First-principles data

Compound & Symmetry & System & Functional & Remark & Result \\
\hline
Ga₅ZnSc & P4/mmm, No. 123 & - & SevenNet-0 (machine-learned potential) & - & lowest zone-center optical phonon frequency (negative if imaginary) 21.91 cm⁻¹ \\
InAu₁₄Cr & Amm2, No. 38 & - & r²SCAN & - & In quadrupolar coupling constant CQ (absolute value) 81.4 MHz; highest ν_NQR(In) 13.5 MHz \\
AgCu₄Dy & F4̄3m, No. 216 & - & phonons alone in r2SCAN, at 300 K & - & electron mean free path λ at room temperature (r2SCAN) 7.6 nm \\
Pr2NiO4 & Cmce & - & r2SCAN+U & - & net magnetisation without the 4f contribution 0.00 μB per formula unit \\
Bi₂Sr₂O₅ & P2₁/m, No. 11 & free holes & r2SCAN + SOC & - & (PF/τ)_max (300 K) 12 ×10¹⁰ W/(m K² s); (PF/τ)_max (600 K) 29 ×10¹⁰ W/(m K² s); (PF/τ)_max (900 K) 36 ×10¹⁰ W/(m K² s) \\
Rb₃ClBr₂ & P3̄m1, No. 164 & - & HSE06+BSE & - & binding energy of the first direct exciton 1.116 eV; photon energy of the first optically allowed exciton resonance 4.367 eV; refractive index at λ = 589 nm from the Bethe–Salpeter equation 1.732 \\
CuNCO & P21/m & +1.5% biaxial strain in the (001) plane, other dimensions held & rev-vdW-DF2 & doubtful: it relaxed to a cell whose proportions differ from the given one's by over 8% & theoretical smallest direct gap 2.985 eV \\
Al₁₆Ni₃Sc₄ & P4/mmm, No. 123 & - & r²SCAN & - & modulus of rigidity 68.6 GPa; Young's modulus (Y) 169 GPa; Poisson's ratio ν 0.23; ρ_calc 3.50 g/cm³; bulk modulus B 105 GPa; universal anisotropy index (5G_V/GR + KV/KR − 6) 0.28 \\
Ag₂IrLa₈ & C2/m, No. 12 & - & r²SCAN & - & NN La–Ir separation 2.75 Å; NN La–Ag separation 3.15 Å; first-neighbor distance r(La–La) 3.44 Å \\
LiP5 & Pna21 & - & r2SCAN + SOC & - & intrinsic electrical conductivity in the a direction divided by the relaxation time at 900 K 0.00083 ×10¹⁸ per Ω m s; intrinsic electrical conductivity in the b direction divided by the relaxation time at 900 K 0.0012 ×10¹⁸ per Ω m s; intrinsic electrical conductivity in the c direction divided by the relaxation time at 900 K 0.0017 ×10¹⁸ per Ω m s \\
MgCa₈ & I4/mmm, No. 139 & - & r²SCAN & - & plasma frequency ωp 3.60 eV; root-mean-square Fermi velocity 4.38 ×10⁵ m/s; resistivity–mean free path product (ρλ) 18.2 ×10⁻¹⁶ Ω m²; minimum plasma frequency 3.39 eV; max. plasma freq. 3.97 eV; resistivity–mean free path product along the best axis 15.0 ×10⁻¹⁶ Ω m² \\
C₁₄H₄S₁₂ & P2₁, No. 4 & - & mTASK & - & hole effective mass mh* harmonically averaged over directions 1.384 m_0 \\
RuCuCe₂Si₂ & P4̄m2, No. 115 & biaxial ε∥ = -0.75%, (001) plane & r²SCAN & - & theoretical band gap Eg 0.00 eV \\
ScAgTe₂ & R3m, No. 160 & - & r²SCAN & - & NLO coefficient d_powder 27.8 pm/V; largest nonlinear optical coefficient d with fundamental and second harmonic polarised in the same direction 37.9 pm/V; Miller δ 0.030 pm/V \\
Hf3C2N & I4/mmm & - & LDA & - & cell volume per atom 11.6 Å³/atom \\
Cs2GeS4 & C2/m & - & r2SCAN+rVV10 & - & elastic tensor component C44 5.7 GPa; elastic tensor component C55 10.9 GPa; elastic tensor component C66 6.6 GPa; elastic tensor component C15 5.0 GPa; elastic tensor component C25 1.1 GPa; elastic tensor component C35 -0.4 GPa \\
Ru₅Ta₃ & Cmmm, No. 65 & - & r²SCAN & - & interband imaginary permittivity ε″ at 3 eV 32; interband imaginary permittivity ε″ at 5 eV 17 \\
Rb4TlBr6 & P4/mnc & - & r2SCAN+rVV10 & - & unscreened free-electron (Drude) plasma energy 1.92 eV; lowest unscreened intraband plasma energy over electric-field directions 0.18 eV; lowest bulk plasmon energy 1.40 eV; interband threshold energy Eib 1.48 eV; transparency window width above the plasmon energy 0.08 eV; solar absorptivity of the opaque material 79 % \\
V₂CSe₂ & P3̄m1, No. 164 & - & r2SCAN+rVV10 & - & average Bader volume of V 8.3 Å^3; average Bader volume of C 11.4 Å^3; average Bader volume of Se 23.2 Å^3 \\
Ga₂PtNiCo₂Mn₂ & P4̄m2, No. 115 & - & r²SCAN & - & ρλ product along the least favorable axis 14.0 ×10⁻¹⁶ Ω m²; transport spin polarization 90 % \\
Ti & R3̄m, No. 166 & - & r²SCAN & - & Ti 3d electron count per atom (filled states) 2.9; normalized first moment of the occupied Ti 3d projected density of states about EF -1.31 eV \\
YTeF & P4/nmm, No. 129 & - & r2SCAN+rVV10 & - & formation energy relative to the convex hull 94 meV atom⁻¹; cohesive energy per atom 5.44 eV per atom; ρ_calc 6.37 g/cm³; formation energy per atom including spin-orbit coupling -2.856 eV per atom \\
Li₂B₁₂H₁₂ & P2₁/c, No. 14 & - & r²SCAN & - & electron band mass 0.54 m_0 \\
Ru₂Ag₃LiO₆(010) & C2/m, No. 12 & slab thickness = 4.4 Å & BEEF-vdW & - & density of states N(E) averaged over approximately EF ± 0.2 eV 0.196 states/eV per atom; spin polarisation of the electronic states near the Fermi level 63.83 %; largest on-site spin moment 0.536 μB \\
MgSn2 & R32 & - & N12 & - & cell volume per atom 24.2 Å³/atom \\
Hg₂BaO₂Cl₂ & P4/mbm, No. 127 & - & r²SCAN & - & formation energy relative to the convex hull 0.0 meV atom⁻¹; cohesive energy per atom 3.12 eV per atom; ρ_calc 6.92 g/cm³; formation energy per atom including spin-orbit coupling -1.518 eV per atom \\
Ca2Y2Rh3 & R-3m & - & r²SCAN & - & modulus of rigidity 24.9 GPa; Young's modulus (Y) 65.8 GPa; Poisson's ratio ν 0.32; ρ_calc 5.87 g/cm³; bulk modulus B 59.4 GPa; universal anisotropy index (5G_V/GR + KV/KR − 6) 2.0 \\
Cu₃SiAsSe₃ & Pmn2₁, No. 31 & - & r2SCAN, from the Fermi surface & - & direction-averaged plasma frequency 2.68 eV \\
SnV₂ & I4/mmm, No. 139 & (100) biaxial strain, ε∥ = +2%, ε⊥ = 0 & HSE06 & - & theoretical band gap Eg 0.00 eV \\
La₂Al & P4/mmm, No. 123 & cell parameters taken from MgLa₂ & LDA & - & density of states N(E) averaged over approximately EF ± 0.2 eV 1.155 states/eV per atom \\
Bi₂SrO₄ & C2/m, No. 12 & under 1 GPa pressure & LDA & doubtful & hole effective mass mh* harmonically averaged over directions 1.833 m_0 \\
PtMg₂Ca₈ & C2/m, No. 12 & - & r²SCAN & - & principal component of the electric field gradient at the magnesium site -0.47 ×10²¹ V/m²; asymmetry parameter η of the Mg EFG tensor 0.91; Mg quadrupolar coupling constant CQ (absolute value) 2.26 MHz; highest ν_NQR(Mg) 0.607 MHz \\